DFT results

Formula  Functional  Remark  W$_{sep}$ [J m-2]
Au (111) on top of La$_{2}$SiO$_{5}$ (100)  r²SCAN+rVV10  this method failed a lab check: work of separation  0.776